Simulation summary

Task: estimate the r²SCAN+U result for rhombohedral Ba2FeRhO6 (R-3m).
Answer: total spin moment 2.0 μB per formula unit

Task: estimate the BEEF-vdW result for tetragonal NpGe3 (P4/mmm).
Answer: magnetic moment 0.00 μB per formula unit

Q: What does PBEsol+SOC give for orthorhombic CuFeCoSnGe (Pmma) (remark: another spin order may be lower)?
A: The magnetic moment is 1.26 μB per formula unit.

Q: What does r²SCAN+rVV10 give for hexagonal OsV2S6 (P63/mcm)?
A: The net magnetic moment is 0.00 μB/formula unit.

Task: estimate the r²SCAN result for hexagonal Hf3InB5 (P-6m2).
Answer: magnetic moment 0.00 μB/formula unit

Q: What does r²SCAN give for triclinic Mg3PdGe4O12 (P1)?
A: The total magnetic moment is 0.00 μB/formula unit.

Task: estimate the PBE result for SnNi2P2 (Cmcm).
Answer: total spin moment per formula unit 0.00 μB

Q: What does r²SCAN give for hexagonal Pt2SnSb (P-6m2)?
A: The magnetic moment per formula unit is 0.00 μB.

Q: What does r²SCAN+rVV10 give for CdZn3Te4 (R3m)?
A: The net magnetic moment is 0.00 μB per formula unit.

Task: estimate the r²SCAN+rVV10 result for orthorhombic Zr3MnN (Cmcm).
Answer: net magnetic moment 0.00 μB per formula unit

Q: What does r²SCAN give for LaMg4Cu (P-62m)?
A: The net moment per formula unit is 0.00 μB.

Task: estimate the RPBE result for trigonal MnFeTe2 (P-3m1) (remark: another spin order may be lower).
Answer: magnetic moment 7.26 μB/formula unit

Q: What does HSE06+D3 give for orthorhombic ScSn2SbS6 (Pmn21)?
A: The net magnetic moment is 0.00 μB/formula unit.

Q: What does PBEsol give for NbMnP (Pnma) (remark: the magnetic order is undecided)?
A: The magnetic moment per formula unit is 0.9 μB.

Q: What does r²SCAN give for monoclinic NaLi3S2 (P21/m)?
A: The net magnetic moment is 0.00 μB per formula unit.

Q: What does TM give for orthorhombic Mn5Al (Cmmm)?
A: The net magnetic moment is 3.49 μB per formula unit.